Computed values

DFT-r2SCAN gives ZnAgSrBa (space group Amm2) a reflectance (450 nm) of 53 %, a reflectance (550 nm) of 57 %, a reflectance (633 nm) of 68 % and a reflectance (650 nm) of 69 %.